At the DFT-r2SCAN level, Ag8Al3 (#12) shows a unit cell volume of 364.5 Å³ and a number of formula units Z of 2.

According to DFT-PBE, GeHf2O6 (#21) has a unit cell volume (18 atoms) of 406.7 Å³.

According to HISS, Al2Co2Cu (#8) (remark: doubtful) has a unit cell volume (10 atoms) of 132.0 Å³.

At the DFT-r2SCAN level, Zr5SnSb3 (Cmcm) shows a unit cell volume (Z = 4) of 801.7 Å³.